- Al3CoTa2 in P6_3/mmc, hexagonal: EAM (force field) (remark: doubtful: it relaxed to a cell whose proportions differ from the given one's by over 8%) softest optical mode frequency at q = 0 (negative if unstable) -64.64 cm-1